First-principles data

Q: What does PBEsol give for Ta2SiN (P4/mmm)?
A: The volume of the conventional unit cell (Z = 1) is 54.39 Å³ and the volume per atom is 13.60 Å³.

Task: estimate the PBEsol result for ScNi5 (Cmmm).
Answer: cell volume V (12 atoms) 147.9 Å³

Task: estimate the HSE06 result for orthorhombic Ag2 Ga2 Y1 (#69).
Answer: volume of the conventional unit cell (Z = 4) 397.2 Å³

Q: What does r²SCAN+SOC give for monoclinic Ag1 In1 Sn1 (#10)?
A: The unit cell volume (6 atoms) is 138.9 Å³ and the volume per atom is 23.14 Å³.